{"compound": "monoclinic Bi2WO6", "space_group": "C2/m", "system": "-1.5% uniaxial strain along [010]", "method": "GGA-PBEsol", "harmonic mean of the directional hole effective masses [m0]": 2.003, "total energy per atom referenced to zero strain [meV/atom]": 3.079, "uniaxial tensile stress (negative in compression) [GPa]": -4.654}
{"compound": "CaY3Pt8", "space_group": "P3m1", "system": "neutral Y-on-Pt antisite (site 4 of 4), 36-atom cell, from the pure elements", "method": "MS-B86bl", "remark": "doubtful: it includes the strain energy of another functional's geometry", "E_form [eV]": 1.32}
{"compound": "CoIr", "space_group": "I41/amd", "method": "r²SCAN + spin-orbit coupling", "orbital moment of Co for c-axis magnetisation [μB]": 0.065, "orbital moment of Ir for c-axis magnetisation [μB]": -0.015, "orbital moment per Ir atom (M ∥ a) [μB]": -0.025}
{"compound": "hexagonal Y3NiRh2In3", "space_group": "P-62m", "method": "r2SCAN meta-GGA", "reflectivity at 450 nm [%]": 51, "reflectivity at 550 nm [%]": 56, "reflectivity at 633 nm [%]": 48, "reflectivity at 650 nm [%]": 48}
{"compound": "cubic TbZn(110)/hexagonal gallium(II) sulfide (0001)", "method": "r²SCAN+rVV10", "shortest distance across the interface [angstrom]": 2.32, "interface dipole Δ [eV]": -0.96}
{"compound": "perovskite HgTiO3", "space_group": "R-3c", "method": "r²SCAN + spin-orbit coupling", "relaxation-time-normalized electrical conductivity of the undoped crystal at 900 K [×10¹⁸ per Ω m s]": 0.00014}
{"compound": "RbCN", "space_group": "Pmmn", "system": "on the lattice of KCN", "method": "DFT-LDA", "calculated direct gap E_g,dir [eV]": 5.048}
{"compound": "monoclinic Ca(N2H4)2(BH4)2", "space_group": "C2/m", "method": "r²SCAN+rVV10", "Ca-projected ⟨ω_ph⟩ [cm⁻¹]": 190, "B-projected ⟨ω_ph⟩ [cm⁻¹]": 552, "N-projected ⟨ω_ph⟩ [cm⁻¹]": 593, "H-projected ⟨ω_ph⟩ [cm⁻¹]": 1533}
{"compound": "Cs2Cu2TiS4", "space_group": "P42/mcm", "method": "r²SCAN+rVV10", "modulus of the copper nuclear quadrupole coupling e²Qq/h [MHz]": 10.0, "position of the highest-frequency peak in the copper NQR spectrum [MHz]": 5.13, "main component V_zz of the EFG tensor at Ti [×10²¹ V/m²]": 1.50, "EFG asymmetry parameter η at the Ti site": 0.00, "modulus of the titanium nuclear quadrupole coupling e²Qq/h [MHz]": 8.95, "position of the highest-frequency peak in the titanium NQR spectrum [MHz]": 1.92}
{"compound": "triclinic C13H9ClCu2N4", "space_group": "P-1", "method": "r²SCAN+rVV10", "shortest C–H bond length [angstrom]": 1.08, "shortest C–N bond length [angstrom]": 1.35, "shortest N–N bond length [angstrom]": 1.35, "shortest C–C bond length [angstrom]": 1.38, "shortest Cu–N bond length [angstrom]": 1.89, "shortest Cu–Cl bond length [angstrom]": 2.33}
{"compound": "tetragonal indium(101)/trigonal InSiTe3(0001)", "method": "r²SCAN+rVV10 with HSE06 band edges", "remark": "this method failed a lab check: a barrier's change between two metals on one substrate", "Schottky barrier height for electrons [eV]": 0.112, "Schottky barrier height for holes [eV]": 0.761}
{"compound": "tetragonal TaNbPtAu", "space_group": "P4mm", "method": "r2SCAN meta-GGA", "CIELAB lightness L*": 78, "a*": -3, "b* value": 3, "CIELAB chroma C*": 4}
{"compound": "Cs2CrF6", "space_group": "Fm-3m", "method": "r²SCAN+U", "K/μ": 3.10, "compressional wave velocity [km/s]": 2.57, "transverse sound velocity [km/s]": 1.22, "average sound velocity [km/s]": 1.37, "Debye temp. [K]": 151, "amorphous limit of the lattice thermal conductivity [W m-1 K-1]": 0.38}
{"compound": "LaPt2Zn4", "space_group": "P42/mnm", "method": "r2SCAN meta-GGA", "main component V_zz of the EFG tensor at La [×10²¹ V/m²]": -8.60, "modulus of the lanthanum nuclear quadrupole coupling e²Qq/h [MHz]": 42.8, "position of the highest-frequency peak in the lanthanum NQR spectrum [MHz]": 9.17, "main component V_zz of the EFG tensor at Zn [×10²¹ V/m²]": 6.45, "EFG asymmetry parameter η at the Zn site": 0.29}
{"compound": "alpha-MnGa2S4", "method": "r2SCAN meta-GGA", "u_rms(S) along a at 298 K [angstrom]": 0.106, "S rms displacement from equilibrium along b, ⟨u_b²⟩^(1/2), at 298 K [angstrom]": 0.101, "298 K rms displacement ⟨u_c²⟩^(1/2) of sulfur atoms [angstrom]": 0.096}
{"compound": "tetragonal HfTi3Fe4", "space_group": "P4/mmm", "method": "r2SCAN meta-GGA", "Hf 5d PDOS per atom integrated over occupied states": 3.3, "occupied Hf 5d band center relative to the Fermi level [eV]": -2.91, "Ti 3d PDOS per atom integrated over occupied states": 2.9, "occupied Ti 3d band center relative to the Fermi level [eV]": -2.46, "Fe 3d PDOS per atom integrated over occupied states": 7.0, "occupied Fe 3d band center relative to the Fermi level [eV]": -2.08}